First-principles data

r²SCAN predicts that MgCoGe (space group P4/nmm) has a spin polarization of the current (negative for minority spin) of 0.0 %, a minimum plasma energy ħω_p over all directions of 4.40 eV, a largest principal plasma frequency of 4.81 eV, a ρ0λ of 13.4 10⁻¹⁶ Ω m², a ρλ along the best axis of 12.2 10⁻¹⁶ Ω m² and a worst-axis ρλ product of 14.1 10⁻¹⁶ Ω m².
r2SCAN+rVV10 predicts that TlTe2 (space group I4/mmm) has a spin polarization of the current (negative for minority spin) of 0.0 %, a root mean square Fermi velocity of 14.25 10⁵ m/s, a minimum plasma energy ħω_p over all directions of 0.45 eV, a ρ0λ of 16.6 10⁻¹⁶ Ω m², a ρλ along the best axis of 11.1 10⁻¹⁶ Ω m² and a worst-axis ρλ product of 893.8 10⁻¹⁶ Ω m².
r2SCAN+rVV10 gives YRh₂Zn₃ (space group P6/mmm, no. 191) a spin polarization of the current (negative for minority spin) of 0.0 %, a root mean square Fermi velocity of 5.64 10⁵ m/s, a minimum plasma energy ħω_p over all directions of 4.25 eV, a ρ0λ of 12.5 10⁻¹⁶ Ω m², a ρλ along the best axis of 9.0 10⁻¹⁶ Ω m² and a worst-axis ρλ product of 15.5 10⁻¹⁶ Ω m².
r²SCAN predicts that Fe₂NiIr (space group I4/mmm, no. 139) has a spin polarization of the current (negative for minority spin) of 0.0 %, a minimum plasma energy ħω_p over all directions of 3.42 eV, a largest principal plasma frequency of 5.58 eV, a ρ0λ of 10.7 10⁻¹⁶ Ω m², a ρλ along the best axis of 6.3 10⁻¹⁶ Ω m² and a worst-axis ρλ product of 16.4 10⁻¹⁶ Ω m².
r2SCAN+rVV10 gives Sr₂Ni₅Si₃ (space group Ibam, no. 72) a spin polarization of the current (negative for minority spin) of 0.0 %, a root mean square Fermi velocity of 2.94 10⁵ m/s, a minimum plasma energy ħω_p over all directions of 2.67 eV, a ρ0λ of 15.3 10⁻¹⁶ Ω m², a ρλ along the best axis of 10.2 10⁻¹⁶ Ω m² and a worst-axis ρλ product of 23.4 10⁻¹⁶ Ω m².
r²SCAN predicts that Zr₂InN (space group P6₃/mmc, no. 194) has a spin polarization of the current (negative for minority spin) of 0.0 %, a minimum plasma energy ħω_p over all directions of 3.36 eV, a largest principal plasma frequency of 3.78 eV, a ρ0λ of 18.7 10⁻¹⁶ Ω m², a ρλ along the best axis of 18.2 10⁻¹⁶ Ω m² and a worst-axis ρλ product of 18.9 10⁻¹⁶ Ω m².
r²SCAN gives RuGaAl (space group P4/nmm, no. 129) a spin polarization of the current (negative for minority spin) of 0.0 %, a minimum plasma energy ħω_p over all directions of 0.93 eV, a largest principal plasma frequency of 1.17 eV, a ρ0λ of 170.9 10⁻¹⁶ Ω m², a ρλ along the best axis of 139.5 10⁻¹⁶ Ω m² and a worst-axis ρλ product of 192.5 10⁻¹⁶ Ω m².
r2SCAN+rVV10 predicts that La₅B₂O₂N₄ (space group C2/m, no. 12) has a spin polarization of the current (negative for minority spin) of 0.0 %, a root mean square Fermi velocity of 4.44 10⁵ m/s, a minimum plasma energy ħω_p over all directions of 1.88 eV, a ρ0λ of 30.8 10⁻¹⁶ Ω m², a ρλ along the best axis of 19.3 10⁻¹⁶ Ω m² and a worst-axis ρλ product of 56.3 10⁻¹⁶ Ω m².
r²SCAN predicts that La₃Pt₄ (space group R3̄, no. 148) has a spin polarization of the current (negative for minority spin) of 0.0 %, a minimum plasma energy ħω_p over all directions of 1.93 eV, a largest principal plasma frequency of 3.10 eV, a ρ0λ of 31.4 10⁻¹⁶ Ω m², a ρλ along the best axis of 20.6 10⁻¹⁶ Ω m² and a worst-axis ρλ product of 42.7 10⁻¹⁶ Ω m².
r²SCAN predicts that Mo₂MnRh₃ (space group P4/mmm, no. 123) has a spin polarization of the current (negative for minority spin) of 0.0 %, a minimum plasma energy ħω_p over all directions of 4.12 eV, a largest principal plasma frequency of 6.01 eV, a ρ0λ of 9.1 10⁻¹⁶ Ω m², a ρλ along the best axis of 7.8 10⁻¹⁶ Ω m² and a worst-axis ρλ product of 13.9 10⁻¹⁶ Ω m².
r2SCAN+rVV10 gives TiW₂NiB₃ (space group C2/m, no. 12) a spin polarization of the current (negative for minority spin) of 0.0 %, a root mean square Fermi velocity of 3.04 10⁵ m/s, a minimum plasma energy ħω_p over all directions of 2.92 eV, a ρ0λ of 16.1 10⁻¹⁶ Ω m², a ρλ along the best axis of 14.3 10⁻¹⁶ Ω m² and a worst-axis ρλ product of 18.4 10⁻¹⁶ Ω m².
r²SCAN gives Th3Pt5 (space group P-62m) a spin polarization of the current (negative for minority spin) of 0.0 %, a minimum plasma energy ħω_p over all directions of 2.65 eV, a largest principal plasma frequency of 4.60 eV, a ρ0λ of 20.8 10⁻¹⁶ Ω m², a ρλ along the best axis of 11.9 10⁻¹⁶ Ω m² and a worst-axis ρλ product of 33.1 10⁻¹⁶ Ω m².
GGA-PBE gives LiIr₂Be (space group Fm3̄m, no. 225) a spin polarization of the current (negative for minority spin) of 0.0 %.
r2SCAN+rVV10 predicts that Ba₃Si₄ (space group Immm, no. 71) has a spin polarization of the current (negative for minority spin) of 0.0 %, a root mean square Fermi velocity of 3.79 10⁵ m/s, a minimum plasma energy ħω_p over all directions of 1.73 eV, a ρ0λ of 28.0 10⁻¹⁶ Ω m², a ρλ along the best axis of 15.3 10⁻¹⁶ Ω m² and a worst-axis ρλ product of 53.2 10⁻¹⁶ Ω m².
r²SCAN gives Ca₅Ge₃ (space group I4/mcm, no. 140) a spin polarization of the current (negative for minority spin) of 0.0 %, a minimum plasma energy ħω_p over all directions of 0.77 eV, a largest principal plasma frequency of 0.79 eV, a ρ0λ of 185.9 10⁻¹⁶ Ω m², a ρλ along the best axis of 165.9 10⁻¹⁶ Ω m² and a worst-axis ρλ product of 197.8 10⁻¹⁶ Ω m².
r2SCAN+rVV10 predicts that Ta₃Au₇Cd₆ (space group P4/mmm, no. 123) has a spin polarization of the current (negative for minority spin) of 0.0 % and a difference between the maximum and minimum plasma frequencies of 3.63 eV.
r2SCAN+rVV10 gives YRh₄Si₂ (space group P4₂/mnm, no. 136) a spin polarization of the current (negative for minority spin) of 0.0 %, a root mean square Fermi velocity of 4.35 10⁵ m/s, a minimum plasma energy ħω_p over all directions of 2.35 eV, a ρ0λ of 15.9 10⁻¹⁶ Ω m², a ρλ along the best axis of 7.5 10⁻¹⁶ Ω m² and a worst-axis ρλ product of 37.0 10⁻¹⁶ Ω m².
r²SCAN predicts that LaYSe₄ (space group P4mm, no. 99) has a spin polarization of the current (negative for minority spin) of 0.0 %, a minimum plasma energy ħω_p over all directions of 0.21 eV, a largest principal plasma frequency of 6.35 eV, a ρ0λ of 24.2 10⁻¹⁶ Ω m², a ρλ along the best axis of 16.1 10⁻¹⁶ Ω m² and a root mean square Fermi velocity of 13.20 10⁵ m/s.